{"compound": "YZrCo₆", "space_group": "R3m, No. 160", "method": "PBE", "unit cell volume (hexagonal axes, Z = 9) [Å³]": 1001}
{"compound": "Ca₃Fe₁₂Ti₁₆GeO₄₈", "space_group": "Cm, No. 8", "method": "r2SCAN+U", "unit cell volume (Z = 2) [Å³]": 1680}
{"compound": "Si₄C", "space_group": "I4₁/amd, No. 141", "method": "PBEsol", "unit cell volume [Å³]": 312.1, "number of formula units Z": 4, "volume per atom [Å³]": 15.60}
{"compound": "GdCr₂Ge₂", "space_group": "I4/mmm, No. 139", "method": "HSE06", "unit cell volume [Å³]": 188.4, "number of atoms in the cell": 10, "volume per atom [Å³]": 18.84}
{"compound": "SnSi₅", "space_group": "P3m1, No. 156", "method": "PBEsol", "unit cell volume [Å³]": 133.5, "number of atoms in the cell": 6}
{"compound": "GdMnPb", "space_group": "P63/mmc", "method": "PBE", "remark": "not the ground state", "unit cell volume (6 atoms) [Å³]": 143.7}
{"compound": "Ba₃InS₄Cl", "space_group": "I4/mcm, No. 140", "method": "HSE06+D3", "unit cell volume (Z = 4) [Å³]": 964.1}
{"compound": "RbKHfO₂(O₂)", "space_group": "C2/c, No. 15", "method": "r2SCAN", "unit cell volume (28 atoms) [Å³]": 481.6, "volume per atom [Å³]": 17.20}
{"compound": "Ni₂TiIn", "space_group": "Fm3̄m, No. 225", "method": "r2SCAN", "unit cell volume [Å³]": 223.2, "number of formula units Z": 4}
{"compound": "TlMnSbI₆", "space_group": "P312, No. 149", "method": "HSE06", "unit cell volume [Å³]": 393.8, "number of formula units Z": 1}
{"compound": "Zr₂Pd", "space_group": "I4/mcm, No. 140", "method": "r2SCAN", "unit cell volume (12 atoms) [Å³]": 241.9}
{"compound": "NaBiTi₂O₆", "space_group": "Cmc2₁, No. 36", "method": "r2SCAN+rVV10", "unit cell volume [Å³]": 484.8, "number of atoms in the cell": 40, "volume per atom [Å³]": 12.12}
{"compound": "CdGa₄Se₇", "space_group": "C2/c, No. 15", "method": "MACE-MPA-0 (machine-learned potential)", "unit cell volume [Å³]": 1326, "number of formula units Z": 4, "volume per atom [Å³]": 27.62}
{"compound": "BaSrTi₂O₆", "space_group": "Fm3̄m, No. 225", "method": "rigid-ion Morse (force field)", "unit cell volume [Å³]": 498.5, "number of atoms in the cell": 40}
{"compound": "RbCuSn3", "space_group": "I4mm", "method": "r2SCAN", "unit cell volume (Z = 2) [Å³]": 270.8}
{"compound": "Li₇TlSn", "space_group": "Imma, No. 74", "method": "r2SCAN", "unit cell volume [Å³]": 663.1, "number of formula units Z": 4}
{"compound": "Li7CaGe2", "space_group": "R-3m", "method": "r2SCAN", "unit cell volume (hexagonal axes, 30 atoms) [Å³]": 537.9}
{"compound": "CdGeO₃", "space_group": "R3̄c, No. 167", "method": "rSCAN", "unit cell volume (hexagonal axes) [Å³]": 311.3, "number of formula units Z": 6}
{"compound": "VGa₂", "space_group": "P6₄22, No. 181", "method": "MACE-MPA-0 (machine-learned potential)", "unit cell volume [Å³]": 135.4, "number of atoms in the cell": 9, "volume per atom [Å³]": 15.04}
{"compound": "BaYb2F8", "space_group": "C2/m", "method": "PBE", "unit cell volume (22 atoms) [Å³]": 312.4}
{"compound": "TaRh", "space_group": "P4/mmm, No. 123", "method": "r2SCAN", "unit cell volume [Å³]": 31.22, "number of formula units Z": 1, "volume per atom [Å³]": 15.61}
{"compound": "SiSSe", "space_group": "Pmm2, No. 25", "method": "HSE06+D3", "unit cell volume [Å³]": 71.05, "number of atoms in the cell": 3}
{"compound": "Hg₂SeS", "space_group": "P4̄m2, No. 115", "method": "r2SCAN+rVV10", "unit cell volume (4 atoms) [Å³]": 109.0, "volume per atom [Å³]": 27.26}
{"compound": "Hf₂ZrAl₆", "space_group": "P6/mmm, No. 191", "method": "r2SCAN", "unit cell volume [Å³]": 158.4, "number of atoms in the cell": 9}